orthorhombic O$_3$PdSr (space group Cmcm), calculated at 600 K by r2SCAN → grain-interior phonon thermal conductivity parallel to a at 100 nm grain size 14 W/m·K, b-axis lattice thermal conductivity of a single 100 nm grain 4.3 W/m·K, single-grain lattice thermal conductivity κ$_l$ (c axis, 100 nm grain) 7.3 W/m·K
trigonal AgF$_6$IrMg (space group P$\bar{3}$1c), calculated at 300 K by r2SCAN → grain-interior phonon thermal conductivity parallel to a at 100 nm grain size 2.0 W/m·K, b-axis lattice thermal conductivity of a single 100 nm grain 2.0 W/m·K, single-grain lattice thermal conductivity κ$_l$ (c axis, 100 nm grain) 0.78 W/m·K
K2NaAlO3 (space group Cmme), at 300 K by r2SCAN → grain-interior phonon thermal conductivity parallel to a at 100 nm grain size 4.5 W/m·K, b-axis lattice thermal conductivity of a single 100 nm grain 2.2 W/m·K, single-grain lattice thermal conductivity κ$_l$ (c axis, 100 nm grain) 2.1 W/m·K
tetragonal GaHf$_2$Pd$_2$Sb (space group I$\bar{4}$2d), calculated at 600 K by r2SCAN → grain-interior phonon thermal conductivity parallel to a at 100 nm grain size 3.2 W/m·K, b-axis lattice thermal conductivity of a single 100 nm grain 3.2 W/m·K, single-grain lattice thermal conductivity κ$_l$ (c axis, 100 nm grain) 3.0 W/m·K
Sr2SnO2Se2 (space group C2/m), at 600 K by r2SCAN → grain-interior phonon thermal conductivity parallel to a at 100 nm grain size 1.6 W/m·K, b-axis lattice thermal conductivity of a single 100 nm grain 1.9 W/m·K, single-grain lattice thermal conductivity κ$_l$ (c axis, 100 nm grain) 1.1 W/m·K
M'-ErTaO4, at 300 K by r2SCAN → grain-interior phonon thermal conductivity parallel to a at 100 nm grain size 5.0 W/m·K, b-axis lattice thermal conductivity of a single 100 nm grain 3.4 W/m·K, single-grain lattice thermal conductivity κ$_l$ (c axis, 100 nm grain) 5.2 W/m·K
hexagonal Cs$_3$F$_9$Fe$_2$ (space group P6$_3$/mmc), calculated at 300 K by r²SCAN+U → grain-interior phonon thermal conductivity parallel to a at 100 nm grain size 0.74 W/m·K, b-axis lattice thermal conductivity of a single 100 nm grain 0.74 W/m·K, single-grain lattice thermal conductivity κ$_l$ (c axis, 100 nm grain) 0.93 W/m·K
KPrS2 (space group R-3m), at 300 K by r²SCAN+rVV10 → grain-interior phonon thermal conductivity parallel to a at 100 nm grain size 4.0 W/m·K, b-axis lattice thermal conductivity of a single 100 nm grain 4.0 W/m·K, single-grain lattice thermal conductivity κ$_l$ (c axis, 100 nm grain) 1.5 W/m·K
monoclinic SSeTeZr (space group P2$_1$/m), calculated at 600 K by r²SCAN+rVV10 → grain-interior phonon thermal conductivity parallel to a at 100 nm grain size 1.9 W/m·K, b-axis lattice thermal conductivity of a single 100 nm grain 2.6 W/m·K, single-grain lattice thermal conductivity κ$_l$ (c axis, 100 nm grain) 0.49 W/m·K
monoclinic As$_2$LaP (space group Pm), calculated at 300 K by r2SCAN (remark: metallic, and in good metals electrons carry most of the heat; the lattice part leaves out scattering by electrons, so may be too high) → grain-interior phonon thermal conductivity parallel to a at 100 nm grain size 3.0 W/m·K, b-axis lattice thermal conductivity of a single 100 nm grain 5.6 W/m·K, single-grain lattice thermal conductivity κ$_l$ (c axis, 100 nm grain) 3.1 W/m·K
orthorhombic Cu$_3$O$_4$Sr (space group Cmmm), calculated at 600 K by r2SCAN → grain-interior phonon thermal conductivity parallel to a at 100 nm grain size 3.9 W/m·K, b-axis lattice thermal conductivity of a single 100 nm grain 3.5 W/m·K, single-grain lattice thermal conductivity κ$_l$ (c axis, 100 nm grain) 1.3 W/m·K
trigonal CuEuO$_6$Te (space group P$\bar{3}$1c), calculated at 300 K by r2SCAN → grain-interior phonon thermal conductivity parallel to a at 100 nm grain size 6.5 W/m·K, b-axis lattice thermal conductivity of a single 100 nm grain 6.5 W/m·K, single-grain lattice thermal conductivity κ$_l$ (c axis, 100 nm grain) 5.2 W/m·K
tetragonal CaF$_8$HfLi$_2$ (space group I$\bar{4}$), calculated at 300 K by r2SCAN → grain-interior phonon thermal conductivity parallel to a at 100 nm grain size 2.8 W/m·K, b-axis lattice thermal conductivity of a single 100 nm grain 2.8 W/m·K, single-grain lattice thermal conductivity κ$_l$ (c axis, 100 nm grain) 2.9 W/m·K
tetragonal O$_6$Sc$_2$W (space group P4$_2$/mnm), calculated at 600 K by r2SCAN → grain-interior phonon thermal conductivity parallel to a at 100 nm grain size 4.0 W/m·K, b-axis lattice thermal conductivity of a single 100 nm grain 4.0 W/m·K, single-grain lattice thermal conductivity κ$_l$ (c axis, 100 nm grain) 3.5 W/m·K
rhombohedral SSeSr$_2$ (space group R$\bar{3}$m), calculated at 300 K by r²SCAN+rVV10 → grain-interior phonon thermal conductivity parallel to a at 100 nm grain size 5.7 W/m·K, b-axis lattice thermal conductivity of a single 100 nm grain 5.7 W/m·K, single-grain lattice thermal conductivity κ$_l$ (c axis, 100 nm grain) 5.3 W/m·K
rhombohedral Ni$_5$O$_8$ (space group R$\bar{3}$m), calculated at 600 K by r²SCAN+U → grain-interior phonon thermal conductivity parallel to a at 100 nm grain size 12 W/m·K, b-axis lattice thermal conductivity of a single 100 nm grain 12 W/m·K, single-grain lattice thermal conductivity κ$_l$ (c axis, 100 nm grain) 3.2 W/m·K
monoclinic Bi$_2$O$_6$Te (space group P2$_1$/c), calculated at 300 K by r2SCAN → grain-interior phonon thermal conductivity parallel to a at 100 nm grain size 3.7 W/m·K, b-axis lattice thermal conductivity of a single 100 nm grain 1.3 W/m·K, single-grain lattice thermal conductivity κ$_l$ (c axis, 100 nm grain) 1.9 W/m·K
hexagonal MoN$_2$ (space group P6$_3$/mmc), calculated at 600 K by r2SCAN → grain-interior phonon thermal conductivity parallel to a at 100 nm grain size 33 W/m·K, b-axis lattice thermal conductivity of a single 100 nm grain 33 W/m·K, single-grain lattice thermal conductivity κ$_l$ (c axis, 100 nm grain) 28 W/m·K
monoclinic NaNd$_2$O$_6$Os (space group P2$_1$/c), calculated at 600 K by r2SCAN → grain-interior phonon thermal conductivity parallel to a at 100 nm grain size 1.5 W/m·K, b-axis lattice thermal conductivity of a single 100 nm grain 1.6 W/m·K, single-grain lattice thermal conductivity κ$_l$ (c axis, 100 nm grain) 1.3 W/m·K
Na2ZnO2 (space group P21/c), at 300 K by r2SCAN → grain-interior phonon thermal conductivity parallel to a at 100 nm grain size 2.2 W/m·K, b-axis lattice thermal conductivity of a single 100 nm grain 2.7 W/m·K, single-grain lattice thermal conductivity κ$_l$ (c axis, 100 nm grain) 2.3 W/m·K
CrVO4-type TiPO4 (space group Cmcm), at 600 K by r²SCAN+U → grain-interior phonon thermal conductivity parallel to a at 100 nm grain size 7.8 W/m·K, b-axis lattice thermal conductivity of a single 100 nm grain 5.2 W/m·K, single-grain lattice thermal conductivity κ$_l$ (c axis, 100 nm grain) 6.0 W/m·K
orthorhombic Ag$_3$NbS$_2$Te$_2$ (space group Cmm2), calculated at 300 K by r²SCAN+rVV10 → grain-interior phonon thermal conductivity parallel to a at 100 nm grain size 1.1 W/m·K, b-axis lattice thermal conductivity of a single 100 nm grain 1.2 W/m·K, single-grain lattice thermal conductivity κ$_l$ (c axis, 100 nm grain) 1.2 W/m·K
Ruddlesden–Popper antiperovskite Br$_3$Li$_7$O$_2$, calculated at 300 K by r2SCAN → grain-interior phonon thermal conductivity parallel to a at 100 nm grain size 2.4 W/m·K, b-axis lattice thermal conductivity of a single 100 nm grain 2.4 W/m·K, single-grain lattice thermal conductivity κ$_l$ (c axis, 100 nm grain) 1.1 W/m·K
orthorhombic AsGeS (space group Pnna), calculated at 300 K by r²SCAN+rVV10 → grain-interior phonon thermal conductivity parallel to a at 100 nm grain size 4.0 W/m·K, b-axis lattice thermal conductivity of a single 100 nm grain 4.2 W/m·K, single-grain lattice thermal conductivity κ$_l$ (c axis, 100 nm grain) 0.51 W/m·K